Simulation summary

crystal	space group	method	remark	E_a(H₂O(g) dissociative adsorption, RPBE) [eV]	activation barrier E_a for H₂O(ads) dissociation calculated with the RPBE functional [eV]	DFT-RPBE transition state energy for dissociative chemisorption of H₂O [eV]
Pd₁₀Mn₉Ge₈(10-11)	R3m	RPBE	on the Pd3Ge side of (10−11), O next to Mn, H to Pd	0.63	0.97	0.63